r2SCAN+rVV10 shifted to the HSE06 gap gives YScSe3 [R3] a calculated onset above band gap of 0.21 eV, an onset of direct absorption at 10 per μm of 2.73 eV, a direct absorption at 589 nm of 0.00 per μm and an efficiency of an ideal solar cell 0.5 μm thick by direct absorption of 13.1 %.

r2SCAN gives Na2MoO3(SeO3) [No. 198] an energy above hull of 0.0 meV/atom, a cohesive energy of 4.55 eV/atom and a density of 3.63 g/cm³.

r2SCAN gives CoIr4 [No. 194] a density of 20.13 g/cm³, an energy above competing phases of 17 meV/atom, a cohesive energy of 6.63 eV/atom and a states at Fermi level of 0.88 per eV per atom.

r2SCAN predicts that LiTaO3 [Pnma] has a mean Bader basin volume (Li) of 2.8 Å³, a mean Bader basin volume (Ta) of 9.5 Å³ and a mean Bader basin volume (O) of 12.8 Å³.

r2SCAN predicts that La2Pd4SbAs3 [P-4m2] has a mean Bader charge (La) of 1.64 e, a mean Bader charge (Pd) of -0.51 e, a mean Bader charge (Sb) of 0.09 e and a mean Bader charge (As) of -0.44 e.

r2SCAN gives Zr2Ir2Sn [P4/mbm] a permittivity at 633 nm (ε1) of 5.0 and a permittivity at 633 nm (ε2) of 20.

PBEsol predicts that Cd8S6SeTe [R3m] (+2% uniaxial strain along [0001]) (remark: without LO-TO splitting) has a highest zone-center phonon frequency of 286 cm-1.

r2SCAN and r2SCAN+rVV10 predicts that BaAg2GeTeS3 [No. 1] has a static dielectric constant of 14.3.